Calculated properties

Y<sub>8</sub>Pt<sub>8</sub>O<sub>27</sub> in Cm by DFT (r2SCAN) -> κ-weighted median phonon MFP (r2SCAN, BTE, 300 K) 214.9 nm, 4ph scattering rate Γ<sub>4ph</sub> normalised by the total rate for heat-carrying modes at 300 K (BTE with r2SCAN force constants) 3.6 %